crystal	space group	case	functional	result
Ca<sub>2</sub>V<sub>2</sub>O<sub>7</sub>	P-1	calcium 2p core state, reference: calcium, in space group 225	DFT (r2SCAN)	core-electron binding energy (CEBE) measured from the VB top 343.94 eV; XPS binding energy shift -2.26 eV; core-level binding energy shift due to initial-state effects -5.00 eV; final-state contribution to the core-level shift 2.74 eV
ZnV<sub>2</sub>O<sub>4</sub>	I4<sub>1</sub>/a	vanadium 2p3/2 core state	hybrid DFT (HSE06)	core-electron binding energy (CEBE) measured from the VB top 511.08 eV